First-principles data

We ran DFT (r2SCAN) on tetragonal PdV5W4 [#123] and found that its Pd-site Vzz is -4.61 ×10²¹ V/m², its EFG asymmetry parameter η at the Pd site is 0.00, its abs(CQ) for Pd is 73.6 MHz and its highest Pd NQR frequency is 22.1 MHz.
We ran r²SCAN+rVV10 on monoclinic C6H8ClNO2 [#14] and found that its N-site Vzz is 2.09 ×10²¹ V/m², its EFG asymmetry parameter η at the N site is 0.05, its abs(CQ) for N is 1.03 MHz, its highest N NQR frequency is 0.786 MHz, its Cl-site Vzz is 2.77 ×10²¹ V/m² and its EFG asymmetry parameter η at the Cl site is 0.45.
We ran DFT (r2SCAN) on tetragonal MgRaSi [#129] and found that its Ra-site Vzz is 9.52 ×10²¹ V/m², its EFG asymmetry parameter η at the Ra site is 0.00, its Mg-site Vzz is 0.04 ×10²¹ V/m², its EFG asymmetry parameter η at the Mg site is 0.00, its abs(CQ) for Mg is 0.194 MHz and its highest Mg NQR frequency is 0.058 MHz.
We ran r²SCAN+U on triclinic CeCuF8Rb2 [#2] and found that its Rb-site Vzz is 2.20 ×10²¹ V/m², its EFG asymmetry parameter η at the Rb site is 0.53, its abs(CQ) for Rb is 7.11 MHz, its highest Rb NQR frequency is 3.71 MHz, its Cu-site Vzz is -14.9 ×10²¹ V/m² and its EFG asymmetry parameter η at the Cu site is 0.11.
We ran r²SCAN+rVV10 on monoclinic Ag2Ga2Se3Te [#5] and found that its Te-site Vzz is -28.7 ×10²¹ V/m² and its EFG asymmetry parameter η at the Te site is 0.79.
When tetragonal BaBrF5Sn2 [#129] is calculated with DFT (r2SCAN), the Ba-site Vzz is -2.78 ×10²¹ V/m², the EFG asymmetry parameter η at the Ba site is 0.00, the abs(CQ) for Ba is 15.9 MHz, the highest Ba NQR frequency is 7.94 MHz, the Br-site Vzz is -1.29 ×10²¹ V/m² and the EFG asymmetry parameter η at the Br site is 0.00.
We ran DFT (r2SCAN) on tetragonal LaRh2Zr2 [#139] and found that its La-site Vzz is 6.34 ×10²¹ V/m², its EFG asymmetry parameter η at the La site is 0.00, its abs(CQ) for La is 31.6 MHz, its highest La NQR frequency is 6.76 MHz, its Zr-site Vzz is 9.52 ×10²¹ V/m² and its EFG asymmetry parameter η at the Zr site is 0.00.
We ran DFT (r2SCAN) on orthorhombic AgAuCs2 [#38] and found that its Ag-site Vzz is 8.49 ×10²¹ V/m² and its EFG asymmetry parameter η at the Ag site is 0.81.
We ran DFT (r2SCAN) on orthorhombic MoNiPt2 [#47] and found that its Mo-site Vzz is 3.08 ×10²¹ V/m², its abs(CQ) for Mo is 1.64 MHz, its highest Mo NQR frequency is 0.451 MHz, its Ni-site Vzz is 4.35 ×10²¹ V/m² and its EFG asymmetry parameter η at the Ni site is 0.50.
We ran DFT (r2SCAN) on Ba5Ag2Au5 [C2/m] and found that its Ag-site Vzz is 10.4 ×10²¹ V/m² and its EFG asymmetry parameter η at the Ag site is 0.15.
When monoclinic AmI2O8 [#14] is calculated with r²SCAN+rVV10, the I-site Vzz is -57.3 ×10²¹ V/m², the EFG asymmetry parameter η at the I site is 0.31, the abs(CQ) for I is 954 MHz and the highest I NQR frequency is 281 MHz.
When orthorhombic NiPaS5Sn2 [#36] is calculated with r²SCAN+rVV10, the Ni-site Vzz is 13.8 ×10²¹ V/m², the EFG asymmetry parameter η at the Ni site is 0.60, the abs(CQ) for Ni is 54.0 MHz and the highest Ni NQR frequency is 28.6 MHz.
We ran DFT (r2SCAN) on tetragonal AgAu4Ba2In3 [#115] and found that its Ba-site Vzz is -2.05 ×10²¹ V/m², its abs(CQ) for Ba is 11.7 MHz, its highest Ba NQR frequency is 5.86 MHz, its Ag-site Vzz is 5.22 ×10²¹ V/m² and its EFG asymmetry parameter η at the Ag site is 0.00.
We ran DFT (r2SCAN) on cubic Ni6Si2Y3 [#229] and found that its Si-site Vzz is -0.48 ×10²¹ V/m² and its EFG asymmetry parameter η at the Si site is 0.00.
We ran DFT (r2SCAN) on monoclinic Al2Sr2Zn3 [#12] and found that its Sr-site Vzz is 6.00 ×10²¹ V/m², its EFG asymmetry parameter η at the Sr site is 0.32, its abs(CQ) for Sr is 44.3 MHz, its highest Sr NQR frequency is 7.32 MHz, its Al-site Vzz is 1.11 ×10²¹ V/m² and its EFG asymmetry parameter η at the Al site is 0.83.
We ran r²SCAN+U+rVV10 on hexagonal FrI3V [#194] and found that its I-site Vzz is -19.6 ×10²¹ V/m², its EFG asymmetry parameter η at the I site is 0.61, its abs(CQ) for I is 326 MHz and its highest I NQR frequency is 91.9 MHz.
We ran DFT (r2SCAN) on RbSrInO3 [Cmcm] and found that its Rb-site Vzz is 8.66 ×10²¹ V/m², its EFG asymmetry parameter η at the Rb site is 0.19, its abs(CQ) for Rb is 28.0 MHz, its highest Rb NQR frequency is 14.1 MHz, its Sr-site Vzz is 2.75 ×10²¹ V/m² and its EFG asymmetry parameter η at the Sr site is 0.33.
When monoclinic Bi2I2SeTe [#6] is calculated with r²SCAN+rVV10, the Te-site Vzz is -8.89 ×10²¹ V/m², the EFG asymmetry parameter η at the Te site is 0.45, the Se-site Vzz is -5.42 ×10²¹ V/m² and the EFG asymmetry parameter η at the Se site is 0.73.
When tetragonal Ba2In4Pt3Rh [#115] is calculated with DFT (r2SCAN), the Ba-site Vzz is 0.59 ×10²¹ V/m², the abs(CQ) for Ba is 3.37 MHz, the highest Ba NQR frequency is 1.68 MHz and the EFG asymmetry parameter η at the Rh site is 0.00.
We ran DFT (r2SCAN) on orthorhombic La2PtRhZn4 [#38] and found that its Rh-site Vzz is 15.8 ×10²¹ V/m² and its EFG asymmetry parameter η at the Rh site is 0.60.
We ran DFT (r2SCAN) on orthorhombic Ni5Ti7Zr [#44] and found that its Zr-site Vzz is 0.88 ×10²¹ V/m², its EFG asymmetry parameter η at the Zr site is 0.47, its abs(CQ) for Zr is 3.73 MHz and its highest Zr NQR frequency is 1.08 MHz.
When orthorhombic La4NSbSe2 [#63] is calculated with r²SCAN+rVV10, the Sb-site Vzz is 18.0 ×10²¹ V/m², the EFG asymmetry parameter η at the Sb site is 0.19, the abs(CQ) for Sb is 236 MHz, the highest Sb NQR frequency is 70.2 MHz, the N-site Vzz is 1.11 ×10²¹ V/m² and the EFG asymmetry parameter η at the N site is 0.00.
We ran DFT (r2SCAN) on rhombohedral MgSc4Zn3 [#166] and found that its Mg-site Vzz is -0.45 ×10²¹ V/m², its EFG asymmetry parameter η at the Mg site is 0.00, its abs(CQ) for Mg is 2.16 MHz and its highest Mg NQR frequency is 0.647 MHz.
We ran r²SCAN+rVV10 on C14H16F3NO2 [P-1] and found that its N-site Vzz is -2.87 ×10²¹ V/m², its EFG asymmetry parameter η at the N site is 0.90, its abs(CQ) for N is 1.42 MHz and its highest N NQR frequency is 1.38 MHz.